| Formula | Symmetry | Case | Functional | Remark | Cleavage energy Ecl [J/m²] |
|---|---|---|---|---|---|
| BiSbSeTe2 | C2/m | sheet, 1 layer | PET-OMat-S+D3(BJ) (machine-learned potential) | - | 0.39 |
| Sn3SSe5 | Cm | sheet, 2 layers | PBE+D3(BJ) | - | 0.37 |
| ordered Bi2Se2.5Te0.5 | C2/m | freestanding sheet, 2L | PET-OMat-S+D3(BJ) (machine-learned potential) | - | 0.35 |
| AsPTe3 | C2/m | sheet, 1 layer | r2SCAN+D3(BJ) | doubtful | 0.42 |